First-principles data

When WCr5 (Cmmm) is calculated with DFT-PBEsol, the conventional cell volume is 143.8 Å³ and the number of atoms in the cell is 12. When Ta2WMo2 (Fmm2) is calculated with DFT-r2SCAN, the conventional cell volume (Z = 4) is 330.1 Å³. We ran DFT-PBEsol on LaSc₂In₃ (P4/mmm) and found that its volume of the unit cell is 144.4 Å³ and its number of formula units Z is 1. When Sc6Se2Te7 (C2/m) is calculated with rev-vdW-DF2, the unit-cell volume (Z = 2) is 857.7 Å³. We ran SCAN on stannite Cu₂CdSiTe₄ (I4̄2m) and found that its unit-cell volume is 440.3 Å³ and its number of formula units Z is 2. When ordered MnSi₀.₅Ge₀.₅ (P2₁) is calculated with PET-OMat-S (machine-learned potential), the unit cell volume is 100.5 Å³, the number of atoms in the cell is 8 and the volume per atom is 12.56 Å³. We ran r²SCAN+rVV10 on TlSc₂O₃Cl₃ (P3̄m1) and found that its volume of the conventional unit cell is 307.6 Å³ and its number of atoms in the cell is 18. We ran EAM (force field) on Pt3Cu3Al2 (Pmmm) (remark: doubtful: it relaxed to a cell whose proportions differ from the given one's by over 8%) and found that its volume of the conventional unit cell (8 atoms) is 108.7 Å³. We ran DFT-PBEsol on CdCl₃ (C2) and found that its volume of the conventional unit cell (16 atoms) is 515.7 Å³. We ran DFT-r2SCAN on NbPt5Cu2 (I4/mmm) and found that its conventional cell volume is 233.3 Å³, its number of formula units Z is 2 and its volume per atom is 14.58 Å³. We ran r²SCAN+U on Ba₃Sc₂PuO₉ (P3̄m1) and found that its unit cell volume (15 atoms) is 222.0 Å³. When SmAgPb (P63mc) is calculated with DFT-r2SCAN, the cell volume V (Z = 2) is 153.5 Å³. We ran PW91 on In₄Ga₃P₅As₂ (R3m) and found that its unit cell volume (hexagonal axes) is 1063 Å³, its number of atoms in the cell is 42 and its volume per atom is 25.31 Å³. We ran DFT-r2SCAN on LaHfTa₅Mo₃ (Cmcm) and found that its volume of the conventional unit cell is 774.0 Å³ and its number of atoms in the cell is 40. We ran DFT-r2SCAN on Cs9Ni8O17 (P1) and found that its cell volume V (Z = 1) is 753.1 Å³. We ran PET-MAD-S 1.6+D3(BJ) (machine-learned potential) on CsMo3S3 (P63/m) and found that its volume of the conventional unit cell is 328.2 Å³ and its number of atoms in the cell is 14. When Rb₄UPu₃Te₈ (R3̄m) is calculated with r²SCAN+rVV10, the unit-cell volume (hexagonal axes) is 1858 Å³ and the number of atoms in the cell is 48. We ran DFT-PBE on ordered In₀.₅Ga₀.₅BiO₃ (R3) and found that its unit cell volume (hexagonal axes) is 415.4 Å³ and its number of atoms in the cell is 30. We ran r²SCAN0 on orthorhombic BeSiN2 (Pna21) and found that its unit-cell volume (Z = 4) is 131.4 Å³. When LaGeN₂F (Cmcm) is calculated with vdW-DF-C09, the unit-cell volume (20 atoms) is 308.7 Å³ and the volume per atom is 15.43 Å³. We ran DFT (LDA) on ordered InTe₀.₅Se₀.₅ (P6₃mc) and found that its unit cell volume is 244.3 Å³, its number of atoms in the cell is 8 and its volume per atom is 30.54 Å³. We ran DFT-PBEsol on hexagonal cadmium telluride and found that its unit cell volume (4 atoms) is 137.4 Å³. We ran DFT-r2SCAN on SrCoSb₂S₅ (P2₁/c) and found that its volume of the conventional unit cell is 1786 Å³, its number of formula units Z is 8 and its volume per atom is 24.80 Å³. When CuPI₅ (P1̄) is calculated with r²SCAN+rVV10, the volume of the unit cell is 1530 Å³ and the number of atoms in the cell is 42. We ran r²SCAN+rVV10 on Ti₃NbFe₂ (P4/mmm) and found that its unit cell volume (6 atoms) is 85.22 Å³ and its volume per atom is 14.20 Å³. When Na₂MgGeO₄ (I4̄) is calculated with DFT-HSE06, the unit-cell volume is 212.8 Å³ and the number of formula units Z is 2. When PtZn2 (Fm-3m) is calculated with PET-OMat-S (machine-learned potential), the unit cell volume is 213.8 Å³, the number of formula units Z is 4 and the volume per atom is 17.82 Å³. When ordered In₀.₄Ga₀.₆As₀.₈Sb₀.₂ (Cm) is calculated with DFT-r2SCAN, the conventional cell volume is 522.2 Å³, the number of atoms in the cell is 20 and the volume per atom is 26.11 Å³. We ran MACE-MPA-0 (machine-learned potential) on Ge₅SSe₄ (I4/mmm) and found that its volume of the conventional unit cell is 445.0 Å³ and its number of formula units Z is 2. When Pd₈Pt₇RuF₄₈ (R3̄) is calculated with r²SCAN0, the unit cell volume (hexagonal axes, 192 atoms) is 2521 Å³ and the volume per atom is 13.13 Å³. When lithium iodide (C2/c) is calculated with DFT-PBE, the conventional cell volume is 629.4 Å³, the number of formula units Z is 8 and the volume per atom is 39.34 Å³. We ran DFT-PBE on Ba2PbTiO6 (Fm-3m) and found that its conventional cell volume is 581.0 Å³ and its number of formula units Z is 4.